r2SCAN+SOC predicts that Na2TlYCl6 in R-3 has a r2SCAN gap with the coupling of 4.48 eV. r²SCAN gives SmCoC2 in Amm2 an absorption of a small sphere in water (400 to 700 nm) of 13 μm²/μm³ and an absorption of a small sphere in water (700 to 1350 nm) of 7.6 μm²/μm³. r2SCAN+U predicts that Bi2NiTcO6 in C2/c has a density of 8.85 g/cm³ and an energy above competing phases of 31 meV/atom. WC gives ordered MgZn0.5Cd0.5PtO4 in Imm2 (+1% uniaxial strain along [010]) a calculated band gap of 0.91 eV. HSE06 predicts that KLaZnS3 in Pnma has a calculated band gap of 3.35 eV. PET-OMAD-S (machine-learned potential) gives Sr6S5Te in C2/m (on the lattice of Ba6S5Te) a lowest optical phonon at the zone centre (negative if imaginary) of 49.20 cm⁻¹. r2SCAN+rVV10 predicts that TiI3Br in P2_1/m has an energy of formation of -0.95 eV per atom. r2SCAN+U predicts that KNiPO4 in Pna21 has a calculated band gap of 3.53 eV. r2SCAN+rVV10 predicts that Pa2O2Cl5 in Cmmm has a nearest neighbours (Pa–O) of 2.07 Å and a nearest neighbours (Pa–Cl) of 2.76 Å. HSE06 predicts that RbCdMoF6 in Imma has a sizes of the largest moments within atomic spheres (Mo) of 1.73 μB. PBEsol gives the (101) surface of La5In3 in I4/mcm (8.3 Å film) a surface energy of 0.89 J/m². PET-OMAD-S (machine-learned potential) gives CdSnO3 in R3c a lowest optical phonon at the zone centre (negative if imaginary) of 101.5 cm⁻¹, a mean lattice thermal conductivity at 300 K of 6.014 W/(m K), a lattice thermal conductivity across the c axis at 300 K of 6.315 W/(m K), a lattice thermal conductivity along the c axis at 300 K of 5.413 W/(m K) and a mean lattice thermal conductivity at 300 K with a single isotope of each element of 6.069 W/(m K). r²SCAN gives ordered LiMg1.5Cd0.5Au in P-4m2 a permittivity at 633 nm (ε1) of -13 and a permittivity at 633 nm (ε2) of 3.7. PBEsol predicts that Ga6AlBP4Sb4 in Cm has a volume of 22.9 Å³ per atom. HSE06 gives a configurationally random alloy of CuAl0.75B0.25Se2 in I-42d a calculated band gap with spin-orbit coupling of 2.33 eV. HSE06+D3(BJ) predicts that Sr2IrNi in R3m has a density of states within about 0.2 eV of the Fermi level of 0.633 states/eV per atom and a mean Fermi velocity of 4.187 10⁵ m/s. r²SCAN gives SrInSn in P-6m2 a colour CIELAB (L*) of 74, a colour CIELAB (a*) of -4, a colour CIELAB (b*) of 5 and a colour CIELAB (C*) of 7. r²SCAN gives La6Ir2In in C2/m a states at the Fermi level of 0.72 per eV per atom. r²SCAN predicts that Rb2HPO3 in Pnma has a mean Bader charge (Rb) of 0.88 e, a mean Bader charge (H) of -0.65 e, a mean Bader charge (P) of 3.65 e and a mean Bader charge (O) of -1.59 e. r2SCAN+rVV10 predicts that CuC10O2N2H8S2 in P-1 has a net moment of 0.04 μB per atom. LDA predicts that Cs3Nb2BiO9 in P-3m1 has a calculated band gap of 0.51 eV. LDA gives tellurium at the bromine position in Pb2As3O6Br in P2_1/m (1 in 4) (remark: doubtful: it includes the strain energy of another functional's geometry) a substitution energy of 2.85 eV. HSE06+SOC gives electrons in the conduction band of Ruddlesden-Popper dibarium stannate a Seebeck coefficient at 300 K (doping 1e+18 per cm³) of -368 μV/K, a Seebeck coefficient at 300 K (doping 1e+19 per cm³) of -181 μV/K and a Seebeck coefficient at 300 K (doping 1e+20 per cm³) of -53 μV/K. r²SCAN gives rubidium monogermanide in P-62m (remark: doubtful) a mean electronic relative permittivity of 4.244 and a long-wavelength refractive index (mean over directions) of 2.060. PET-OMAD-S (machine-learned potential) gives MgLaCu2 in Fm-3m (+3.6% biaxial strain in the (111) plane) (remark: without LO-TO splitting) a top optical phonon of 232 cm⁻¹. HSE06 predicts that Nb 3d5/2 core electrons in ordered LiTa0.125Nb0.875O3 in R3 has a binding energy from the valence band top of 202.71 eV. HSE06 predicts that magnesium at the silicon position complexed with a silicon monovacancy in 4H-carborundum (remark: Mg_Si–v_Si(-1) can rearrange into a lower defect; the host may rearrange around Mg_Si–v_Si(-1); Mg_Si–v_Si can rearrange into a lower defect) has a net spin moment (charge -1) of 1 μB. r²SCAN gives CaAg8Zn4 in I4/mmm an electron phonon coupling lambda of 0.31, a three lowest branches share of lambda of 14 %, a superconducting temperature of 0.00 K, a superconducting temperature anisotropic of 0.00 K, a Sommerfeld coefficient with phonon enhancement of 13 mJ/(K² mol of formula units) and a states of both spins at Fermi level of 0.31 per eV per atom. r²SCAN gives La2Pd2SnP in P-6m2 an elastic constant (C11) of 147 GPa, an elastic constant (C12) of 94.1 GPa, an elastic constant (C13) of 56.7 GPa, an elastic constant (C33) of 106 GPa and an elastic constant (C44) of 33.0 GPa. HSE06 predicts that Al on Sc's site in ScI3 in R-3 has a transition level above valence band (0/-1) of 2.94 eV and a transition level below conduction band (0/-1) of 0.10 eV. r²SCAN predicts that HfMoCr in Imma (remark: The state that began with all its spins parallel has lost its moments, and lies 49 meV per spin above this order in r2SCAN, which is far less than parallel spins do in the model. So its spins don't follow the model, and none of these values can be relied on) has a Neel temperature of 477 K, a mean field temperature of 865 K, a Curie Weiss temperature of -785 K, a magnon bandwidth of 236 meV and a fastest magnon speed of 85 km/s. rigid-ion Morse (force field) gives ordered Mg0.5Zn0.5O in Pmmn a volume of 9.3 Å³ per atom.